## triclinic SbAsO₄ (space group P1̄)
r2SCAN+rVV10 results
net magnetic moment per f.u.: 0.00 Bohr magnetons

## Fe2Co (space group Fmmm)
LDA (VWN) results
remark: another spin order may be lower
magnetic moment: 6.59 μB/formula unit

## tetragonal TmAgSe₂ (space group P4̄2₁m)
r²SCAN results
remark: 4f moments left out
magnetic moment per formula unit: 0.00 μB

## monoclinic CrPd₄Au (space group C2/m)
r²SCAN results
total magnetic moment per formula unit: 0.00 μB

## tetragonal TlAcTe₂ (space group P4/mmm)
r2SCAN+rVV10 results
net moment: 0.00 μB/formula unit

## orthorhombic CsIn₂SbAs (space group Pmmn)
r2SCAN+rVV10 results
total spin moment: 0.00 μB/formula unit

## Mn2Ni2N (space group Cmmm)
PBE results
remark: another spin order may be lower
magnetic moment: 6.20 μB/formula unit

## cubic RuNiCoGa (space group F4̄3m)
HSE06 results
remark: another spin order may be lower
magnetic moment: 2.97 μB per formula unit